C16H15ClN2OS (space group P-1, No. 2) by r2SCAN+rVV10 shifted to the HSE06 gap -> long-wavelength refractive index 1.81, high-frequency relative permittivity 3.27, n(589 nm) 1.87, long-wavelength birefringence 0.261, birefringence value (Δn) at λ = 589 nm 0.295, Abbe number 18
spinel Sc2MgTe4 by r2SCAN shifted to the HSE06 gap with spin–orbit coupling -> long-wavelength refractive index 2.87, high-frequency relative permittivity 8.25, n(589 nm) 3.63, direct-transition absorption onset at α = 1 × 10⁴ cm⁻¹ 1.57 eV, calculated absorption onset relative to the band gap 0.73 eV, direct-transition absorption onset at α = 10 × 10⁴ cm⁻¹ 2.09 eV
Li2DyIO6 (space group R-3) by r2SCAN shifted to the HSE06 gap -> long-wavelength refractive index 1.82, high-frequency relative permittivity 3.29, n(589 nm) 1.84, long-wavelength birefringence 0.024, birefringence value (Δn) at λ = 589 nm 0.026, Abbe number 47
KLaN4H8 (space group C2/c, No. 15) by r2SCAN shifted to the HSE06 gap -> long-wavelength refractive index 1.65, high-frequency relative permittivity 2.73, n(589 nm) 1.68, long-wavelength birefringence 0.035, birefringence value (Δn) at λ = 589 nm 0.045, Abbe number 31
Cs2Ag2PaTe4 (space group C2/m) by r2SCAN+rVV10 shifted to the HSE06 gap -> long-wavelength refractive index 2.58, high-frequency relative permittivity 6.66, n(589 nm) 2.94, long-wavelength birefringence 0.205, birefringence value (Δn) at λ = 589 nm 0.422, direct-transition absorption onset at α = 1 × 10⁴ cm⁻¹ 2.04 eV
Pu2CdBa3O9 (space group P-3m1, No. 164) by r2SCAN shifted to the HSE06 gap -> long-wavelength refractive index 2.09, high-frequency relative permittivity 4.36, n(589 nm) 2.15, long-wavelength birefringence 0.023, birefringence value (Δn) at λ = 589 nm 0.024, Abbe number 23
SnAl5Ac3O14 (space group P321, No. 150) by r2SCAN shifted to the HSE06 gap -> long-wavelength refractive index 1.79, high-frequency relative permittivity 3.22, n(589 nm) 1.81, long-wavelength birefringence 0.012, birefringence value (Δn) at λ = 589 nm 0.014, Abbe number 56
HgBiKS3 (space group P21/m, No. 11) by r2SCAN+rVV10 shifted to the HSE06 gap -> long-wavelength refractive index 2.56, high-frequency relative permittivity 6.57, n(589 nm) 2.83, long-wavelength birefringence 0.281, birefringence value (Δn) at λ = 589 nm 0.424, direct-transition absorption onset at α = 1 × 10⁴ cm⁻¹ 2.50 eV
C3H6N10O (space group P21/c, No. 14) by r2SCAN+rVV10 shifted to the HSE06 gap -> long-wavelength refractive index 1.93, high-frequency relative permittivity 3.71, n(589 nm) 2.12, long-wavelength birefringence 0.713, birefringence value (Δn) at λ = 589 nm 0.991, direct-transition absorption onset at α = 1 × 10⁴ cm⁻¹ 2.22 eV
SmPmK2Te4 (space group P2/m, No. 10) by r2SCAN+rVV10 shifted to the HSE06 gap -> long-wavelength refractive index 2.52, high-frequency relative permittivity 6.35, n(589 nm) 2.87, long-wavelength birefringence 0.187, birefringence value (Δn) at λ = 589 nm 0.358, direct-transition absorption onset at α = 1 × 10⁴ cm⁻¹ 2.66 eV
MoTl2LiF6 (space group Fm-3m, No. 225) by r2SCAN+U shifted to the HSE06 gap -> long-wavelength refractive index 1.86, high-frequency relative permittivity 3.44, n(589 nm) 1.90, Abbe number 28, direct-transition absorption onset at α = 1 × 10⁴ cm⁻¹ 4.66 eV, calculated absorption onset relative to the band gap 1.21 eV
Mg2CaSe3 (space group Immm, No. 71) by r2SCAN shifted to the HSE06 gap -> long-wavelength refractive index 2.39, high-frequency relative permittivity 5.70, n(589 nm) 2.51, long-wavelength birefringence 0.009, birefringence value (Δn) at λ = 589 nm 0.014, Abbe number 15